IrAsI (space group No. 164)
functional: r2SCAN+D4
cell volume (Z = 2): 144.7 Å³

tantalum nitride (TaN) (space group No. 221)
functional: DFT-PBEsol
cell volume (Z = 3): 74.77 Å³
volume per atom: 12.46 Å³